Computed values

Mn₉O₁₀ in Cm by r²SCAN+U => total magnetic moment 0.00 μB/formula unit
Gd₂Au₂GaP in P6̄m2 by r2SCAN meta-GGA (remark: another spin order may be lower) => total magnetic moment 14.53 μB/formula unit
Sr₃Fe₂O₄Cl₂ in I4/mmm by DFT-LDA (remark: other calculations of this phase find no net moment) => total magnetic moment 6.58 μB/formula unit
Ce₄Tc₇Ge₆ in Im3̄m by r2SCAN meta-GGA => total magnetic moment 2.56 μB/formula unit
Na₂HfO₃ (sodium hafnate) in P6₃/mcm by DFT (PBE) => total magnetic moment 0.00 μB/formula unit
YReFe2Si2 in Cmmm by optB88-vdW (remark: another spin order may be lower) => total magnetic moment 3.25 μB/formula unit
FeCoPt in P-6m2 by SCAN+rVV10 (remark: another spin order may be lower) => total magnetic moment 5.19 μB/formula unit
Li₂BeGeS₄ in Pmn2₁ by HSEsol => total magnetic moment 0.00 μB/formula unit
ZnFe₅O₈ in F4̄3m by r2SCAN meta-GGA => total magnetic moment 14.0 μB/formula unit
brucite-type H₂CoO₂ by HSE06 hybrid DFT (remark: other calculations of this phase find no net moment) => total magnetic moment 3.0 μB/formula unit
NaV2O4 in C2/c by r²SCAN0 => total magnetic moment 3.00 μB/formula unit
LiSc₃Zn₈ in Pmmm by r²SCAN+rVV10 => total magnetic moment 0.00 μB/formula unit
Mg2PoTe in Pna21 by r²SCAN+rVV10 => total magnetic moment 0.00 μB/formula unit
Ni₂TaTe₃ in P2₁/m by r²SCAN+rVV10 => total magnetic moment 0.00 μB/formula unit
HfMn₃Ga₈ in P3m1 by rev-vdW-DF2 (remark: another spin order may be lower) => total magnetic moment 10.13 μB/formula unit
NaGdTiO₄ in P4̄2₁m by r2SCAN meta-GGA => total magnetic moment 0.00 μB/formula unit
Sc₂Mn₃Fe in R3̄m by DFT (PBEsol) (remark: other calculations of this phase find no net moment) => total magnetic moment 2.30 μB/formula unit
ZnFeCo2 in P4/mmm by DFT (PBEsol) (remark: other calculations of this phase find no net moment) => total magnetic moment 4.98 μB/formula unit
MnCl₃ (manganese(III) chloride) in C2/m by r²SCAN+rVV10 => total magnetic moment 0.00 μB/formula unit
Cu₂MgGeSe₄ in I4̄ by r2SCAN meta-GGA => total magnetic moment 0.00 μB/formula unit
Tl₂GeS₂ in P3̄m1 by vdW-DF3-opt2 => total magnetic moment 0.00 μB/formula unit
SiTeS in P-1 by HSE06 hybrid DFT => total magnetic moment 0.00 μB/formula unit
pilsenite (Bi₄Te₃) by optB86b-vdW => total magnetic moment 0.00 μB/formula unit
NiFe in P6̄m2 by DFT-LDA => total magnetic moment 2.92 μB/formula unit